DFT results

Sc5Nb2O12 (C2/m)
functional: PET-MAD-S 1.6 (machine-learned potential)
unit cell volume (Z = 2): 442.4 Å³

VMnCoN$_{3}$ (Cm)
functional: DFT (r2SCAN)
unit cell volume (24 atoms): 270.0 Å³
volume per atom: 11.25 Å³

chalcopyrite SnMgAs$_{2}$
functional: HISS+SOC
unit-cell volume (Z = 4): 436.0 Å³
volume per atom: 27.25 Å³

CeOs2B2 (I4/mmm)
functional: DFT (r2SCAN)
unit cell volume: 153.1 Å³
number of atoms in the cell: 10

AlPd$_{5}$P (P4/mmm)
functional: DFT (r2SCAN)
cell volume: 102.6 Å³
number of formula units Z: 1
volume per atom: 14.66 Å³

PtCoMn (P4/nmm)
functional: DFT (r2SCAN)
volume of the unit cell: 81.24 Å³
number of atoms in the cell: 6
volume per atom: 13.54 Å³

ordered CoGa$_{0.25}$Al$_{0.75}$ (Pmmm)
functional: DFT (PBEsol)
cell volume: 90.32 Å³
number of atoms in the cell: 8
volume per atom: 11.29 Å³

PbSnTe$_{2}$ (P4/mmm)
functional: DFT (PBEsol)
volume of the conventional unit cell: 128.9 Å³
number of atoms in the cell: 4